First-principles data

Q: What does r2SCAN give for non-crystalline W₇₉Si₂₁ (remark: a learned potential made the glass; some cells are partly ordered)?
A: The material density is 16.2 g/cm³.